DFT results

r2SCAN, harmonic gives ScY7O12 (space group R-3) a lowest Γ-point optical phonon frequency (r2SCAN, negative if imaginary) of 106 cm-1, a max. phonon frequency at q = 0 (r2SCAN, without NAC) of 615 cm-1, a lowest phonon frequency at cell-doubling wave vectors from r2SCAN (negative values denote imaginary modes) of 72 cm-1, a largest-magnitude imaginary frequency in the r2SCAN phonon spectrum (shown as negative, 0 if none) of 0 cm-1, a maximum phonon frequency (r2SCAN) of 647 cm-1 and an average phonon frequency (r2SCAN) of 327 cm-1.
r2SCAN, harmonic gives Sn2CdLa (space group P4/mmm) (element: Cd) a lowest Γ-point optical phonon frequency (r2SCAN, negative if imaginary) of 57 cm-1, a max. phonon frequency at q = 0 (r2SCAN, without NAC) of 153 cm-1, a lowest phonon frequency at cell-doubling wave vectors from r2SCAN (negative values denote imaginary modes) of -21 cm-1, a largest-magnitude imaginary frequency in the r2SCAN phonon spectrum (shown as negative, 0 if none) of -21 cm-1 and a maximum phonon frequency (r2SCAN) of 158 cm-1.